Computed values

| crystal | symmetry | functional | result |
|---|---|---|---|
| Mn2FeGaN | C2/m | DFT (r2SCAN) | magnetic moment 0.00 μB per formula unit |
| TiV3Ge2C2 | P3m1, no. 156 | DFT (r2SCAN) | total magnetic moment per formula unit 0.00 μB |
| ThPt2 | I4/mmm, no. 139 | r2SCAN+rVV10 | total spin moment per formula unit 0.00 μB |
| Pd3Te | I-4, no. 82 | r2SCAN+rVV10 | net magnetic moment 0.00 μB per formula unit |
| ScZn12 | I4/mmm | r2SCAN+rVV10 | magnetic moment 0.00 μB per formula unit |
| BiIF2 | P3m1, no. 156 | r2SCAN+rVV10 | total magnetic moment 0.00 μB per formula unit |
| TaI4Br | P4/n | r2SCAN+D4 | total magnetic moment 0.00 μB per formula unit |
| Zr5HTe4 | I4/m, no. 87 | optB86b-vdW | net moment per formula unit 0.00 μB |
| CsEuCl3 | Pm-3m | DFT (r2SCAN) | magnetic moment 7.0 μB per formula unit |
| KNb2O5 | P21/m, no. 11 | DFT (r2SCAN) | magnetic moment 0.00 μB/formula unit |
| Sc3GeN2 | P63/mmc, no. 194 | DFT (r2SCAN) | total magnetic moment 0.00 μB per formula unit |
| ZnSi(OH)6 | R3, no. 146 | DFT (r2SCAN) | M_tot 0.00 μB per formula unit |
| TlBa2SbO6 | P-3m1, no. 164 | DFT (r2SCAN) | magnetic moment 0.00 μB/formula unit |
| Fe2Al | P-3m1 | DFT (r2SCAN) | net magnetic moment 4.80 μB per formula unit |
| CeP2O7 | Pa-3, no. 205 | r2SCAN+U | total magnetic moment 0.00 μB/formula unit |
| K5LiSc6Cl12F12 | P21, no. 4 | DFT (r2SCAN) | total spin moment 0.00 μB/formula unit |
| hexagonal magnesium diboride | - | revTPSS | magnetic moment per formula unit 0.00 μB |
| Ag2TeS | P21/c, no. 14 | DFT (PBE) | net magnetic moment 0.00 μB/formula unit |
| MgNiSi2 | Cmcm, no. 63 | DFT (r2SCAN) | net magnetic moment 0.00 μB per formula unit |
| Ca2AlSbO6 | R-3, no. 148 | DFT (r2SCAN) | total spin moment per formula unit 0.00 μB |
| Zn(NH3)CN2 | P21/c, no. 14 | r2SCAN+rVV10 | net magnetic moment 0.00 μB per formula unit |
| AcCoC2 | P41, no. 76 | r2SCAN+rVV10 | magnetic moment 0.00 μB per formula unit |
| GeCu2O4 | C2/c, no. 15 | DFT (LDA) | net moment 0.00 μB/formula unit |
| MoMn4OsZn2C | Pmmm, no. 47 | DFT (r2SCAN) | net moment 12.3 μB/formula unit |